DFT results

Compound & Theory & Volume of the conventional unit cell (Z = 2) [Å³] \\
\hline
M'-type GdTaO$_4$ & DFT (r2SCAN) & 151.5 \\